First-principles data

[r2SCAN+rVV10] MgZrN2 [I41/amd]: net moment = 0.00 μB/formula unit
[r²SCAN] Bi2SbTe3 [P-3m1]: total magnetic moment = 0.00 μB per formula unit
[TASK] InMnGaBr6 [P312] (remark: another spin order may be lower): total spin moment per formula unit = 5.00 μB
[WC] MnCo2Ni2 [C2/m] (remark: another spin order may be lower): magnetic moment = 5.56 μB per formula unit
[HSE] Sr3Lu4O9 [C2/m]: net magnetic moment = 0.00 μB per formula unit
[GGA-PBEsol] Zr2FeN [P63/mmc]: net moment = 0.8 μB/formula unit
[r²SCAN] Lu3Mg3Pt4Bi5 [I-4m2]: net magnetic moment = 0.00 μB per formula unit
[r2SCAN+rVV10] FrLuO2 [Pbca]: net moment = 0.00 μB/formula unit
[r2SCAN+rVV10] PtMn3 [Pm-3m] (remark: not the ground state): net magnetic moment = 10.26 μB per formula unit
[WC] TiAu2 [I4/mmm]: net magnetic moment = 0.31 μB/formula unit
[HSE] Cs2NaCrCl6 [Fm-3m] (remark: the magnetic order is undecided): total moment μ_tot = 0.00 μB per formula unit
[r2SCAN+rVV10] Al2AsSCl [Pmm2]: magnetic moment = 0.00 μB/formula unit
[PBEsol+SOC] Co4CuAgAl2 [Cmmm] (remark: another spin order may be lower): net moment per formula unit = 4.32 μB
[r²SCAN] MoNi2Si2 [R-3m] (remark: the magnetic order is undecided): total magnetic moment = 0.27 μB per formula unit
[r²SCAN] RbBaAs [F-43m]: magnetic moment = 0.00 μB per formula unit
[r2SCAN+rVV10] chalcopyrite AgAlSe2 [I-42d]: M_tot per f.u. = 0.00 μ_B
[r²SCAN] Nb4SeS3 [P-6m2]: M_tot per f.u. = 0.00 μ_B
[r²SCAN] CsVW2O9 [Cccm]: magnetic moment = 0.00 μB per formula unit
[r²SCAN] K2MnCrN4 [C2]: total spin moment per formula unit = 1.10 μB
[GGA-PBE] FeZn13 [C2/m]: total magnetic moment = 0.67 μB/formula unit
[r²SCAN] Mg2Al7O [R-3m]: total spin moment per formula unit = 0.00 μB
[r²SCAN] AuScO [P4/nmm]: total spin moment = 0.00 μB per formula unit
[r²SCAN] Zr8TiNbZn2Sb4 [I-42m]: magnetic moment = 0.00 μB per formula unit
[BLYP] B2 CoFe [Pm-3m]: magnetic moment per formula unit = 4.57 μB